First-principles data

## Sc₃Pd₂Si₃ in Cmcm
r2SCAN results
Sc 3d PDOS at EF (states/eV/Sc atom): 0.59
Pd 4d PDOS at EF (states/eV/Pd atom): 0.17
Si 3p PDOS at EF (states/eV/Si atom): 0.22

## Ca₃Ni₄Ga₂ in C2/m
r2SCAN results
Ca 3d PDOS at EF (states/eV/Ca atom): 0.25
Ni 3d PDOS at EF (states/eV/Ni atom): 0.50
Ga 4s PDOS at EF (states/eV/Ga atom): 0.052
Ga 4p PDOS at EF (states/eV/Ga atom): 0.66

## Ta2Ni7 in C2/m
r2SCAN results
Ta 5d PDOS at EF (states/eV/Ta atom): 0.52
Ni 3d PDOS at EF (states/eV/Ni atom): 0.53

## TiCoAl in Pnma
r2SCAN results
Ti 3d PDOS at EF (states/eV/Ti atom): 0.74
Co 3d PDOS at EF (states/eV/Co atom): 0.43
Al 3p PDOS at EF (states/eV/Al atom): 0.25

## Ti2W2Mn in I4/mmm
r2SCAN results
Ti 3d PDOS at EF (states/eV/Ti atom): 0.95
W 5d PDOS at EF (states/eV/W atom): 0.46
Mn 3d PDOS at EF (states/eV/Mn atom): 1.27

## Y₅PdAu₄ in P4/mmm
r2SCAN results
Y 4d PDOS at EF (states/eV/Y atom): 0.66
Pd 4d PDOS at EF (states/eV/Pd atom): 0.19
Au 5d PDOS at EF (states/eV/Au atom): 0.082

## Ba4Nb4O11 in Cmmm
r2SCAN results
Ba 5d PDOS at EF (states/eV/Ba atom): 0.077
Nb 4d PDOS at EF (states/eV/Nb atom): 1.02
O 2p PDOS at EF (states/eV/O atom): 0.065

## CaAuSb in P6₃mc
r2SCAN results
Ca 3d PDOS at EF (states/eV/Ca atom): 0.009
Au 5d PDOS at EF (states/eV/Au atom): 0.006
Sb 5s PDOS at EF (states/eV/Sb atom): 0.008
Sb 5p PDOS at EF (states/eV/Sb atom): 0.027